crystal & symmetry & theory & result \\
\hline
PtSSe & P2/m & HSE06+D3 & unit cell volume 246.4 Å³; number of formula units Z 4 \\
S₆Sr₃W & C2/m & r2SCAN & unit cell volume 514.4 Å³; number of atoms in the cell 20 \\
Co₂Mg₃Y₂ & Cmmm & BEEF-vdW & volume of the unit cell (Z = 2) 303.4 Å³; volume per atom 21.67 Å³ \\
HfO₅Sc₂ & Cmc2₁ & PBEsol & unit cell volume (Z = 4) 422.9 Å³ \\
Ge₇Si₄Sn & P3m1 & HISS & volume of the unit cell 268.8 Å³; number of atoms in the cell 12; volume per atom 22.40 Å³ \\
AlGaN₂ & P3m1 & PET-OMat-S+D3(BJ) (machine-learned potential) & conventional cell volume 87.62 Å³; number of formula units Z 2; volume per atom 10.95 Å³ \\
MgSiSr & Pnma & r2SCAN & unit cell volume 304.7 Å³; number of formula units Z 4 \\
In2B2PSb3 & R3m & HSE06 & cell volume (hexagonal axes, Z = 3) 566.1 Å³; volume per atom 23.59 Å³ \\
La2PbTe & P4/mmm & r²SCAN+rVV10 & volume of the unit cell (Z = 1) 139.8 Å³ \\
Pd₄Sc₃ & R3̄ & r2SCAN & unit cell volume (hexagonal axes) 731.6 Å³; number of atoms in the cell 42; volume per atom 17.42 Å³ \\
BiBrLu₄O₄ & Cmmm & r2SCAN & unit cell volume 361.6 Å³; number of formula units Z 2 \\
CdHgS2 & R3m & PET-OMat-S (machine-learned potential) & volume of the unit cell (hexagonal axes) 318.6 Å³; number of formula units Z 3 \\
AgF₂Li & R3̄m & BEEF-vdW & unit cell volume (hexagonal axes, 12 atoms) 155.8 Å³; volume per atom 12.98 Å³ \\
Ge₄TaV & Pmc2₁ & LDA & volume of the unit cell (12 atoms) 186.9 Å³ \\
Ba₄CoS₅ & P2₁/c & r2SCAN & conventional cell volume 2378 Å³; number of formula units Z 8; volume per atom 29.72 Å³ \\
Fe₂O₅Sr & Pbam & r2SCAN & volume of the unit cell (32 atoms) 380.2 Å³ \\
BaV4O8 & C2/m & r²SCAN+U & conventional cell volume (Z = 2) 378.8 Å³ \\
In2TeS2 & R3m & r²SCAN+rVV10 & unit-cell volume (hexagonal axes) 407.6 Å³; number of atoms in the cell 15 \\
InNb2CTe2 & P-3m1 & r2SCAN & cell volume V (6 atoms) 128.3 Å³ \\
D022 titanium trialuminide & - & r2SCAN & conventional cell volume (8 atoms) 125.2 Å³ \\
SbGa3P4 & P3m1 & PBEsol & volume of the conventional unit cell 178.6 Å³; number of formula units Z 1 \\
CsCuS₃Te & P2₁3 & r²SCAN+rVV10 & unit cell volume 734.6 Å³; number of formula units Z 4 \\
CaMg2Bi2 & P-3m1 & LDA & unit cell volume 141.9 Å³; number of atoms in the cell 5 \\
V2OF5 & P1 & r²SCAN+rVV10 & unit-cell volume (Z = 1) 95.12 Å³ \\